DFT results

formula & symmetry & method & remark & energy of mixing from NbSi2 and TiSi2 in the Cmcm structure [meV/atom] \\
\hline
Ti3NbSi8 & Cm & LAK & doubtful: it includes the strain energy of another functional's geometry & -0.053 \\